DFT results

r2SCAN run on cubic ScRh2Al (Fm-3m) finished: unscreened plasma energy of free electrons = 2.80 eV, lowest plasmon = 15.64 eV, plasmonic quality −ε1/ε2 at 633 nm = 0.38, sunlight absorbed by an opaque piece = 44 %, daylight through a 10 nm film = 41 %, mean interband ε2 from 800 to 2500 nm = 44
r2SCAN run on tetragonal Nb2PdAl (P4/mmm) finished: unscreened plasma energy of free electrons = 6.02 eV, least unscreened plasma energy over polarisations = 4.38 eV, lowest plasmon = 17.51 eV, plasmonic quality −ε1/ε2 at 633 nm = 0.40, sunlight absorbed by an opaque piece = 34 %, daylight through a 10 nm film = 25 %